DFT results

With r2SCAN+rVV10, we obtain for the Pd(001)/VB(101) interface a W$_{sep}$ of 4.29 J m⁻², a W$_{ad}$ (capped at 2γ_metal) of 4.20 J m⁻², a contact angle θ of 0 deg and an interfacial separation of 1.55 Å.
Calculations on MgRuRhSi in F-43m with PBEsol yield a bulk elastic modulus of 208 GPa.
Calculations on trigonal MoCl$_6$ in P-31m, No. 162 (at 1 GPa) with LDA yield a calculated minimum direct band gap of 0.887 eV.
With r2SCAN+SOC, we obtain for SnTaV3O12 in R3c a hole-band spin splitting of 0.00 meV, a CB spin splitting of 7 meV and a linear spin-splitting coefficient of the conduction band of 0.06 eV Å.
With r2SCAN+rVV10 with HSE06 band edges, we obtain for Ba$_3$In$_2$O$_6$(001) (I4/mmm)/AlInP$_2$(100) (P-4m2) [zincblende (110)] a VBM of Ba$_3$In$_2$O$_6$ relative to AlInP$_2$ of -0.87 eV and a CBM of Ba$_3$In$_2$O$_6$ relative to AlInP$_2$ of -0.94 eV.
With r2SCAN, we obtain for Sc5Hf in Amm2 a saturation magnetic polarisation J$_s$ of 0.21 T and an electron spin polarisation at ε$_F$ of -16 %.
With r2SCAN+rVV10, we obtain for Rb2SmHoTe4 in P2/m a m*$_{DOS}$ (electrons) of 1.1 m_0, an effective density of states in the conduction band at 300 K of 2.7e+19 cm^-3, a spacing of the two lowest CBs of 0.02 eV, a m$_h$ of 0.52 m_0, a hole density-of-states effective mass of 1.0 m_0 and an effective density of states in the valence band at 300 K of 2.7e+19 cm^-3.
Calculations on rock-salt ZnO with r2SCAN yield a ΔH$_f$ of -1.5 eV per atom. In the lab, ZnO (zincite, P63mc) shows a formation enthalpy of -348.28 kJ/mol, or -1.8048 eV/atom (298 K).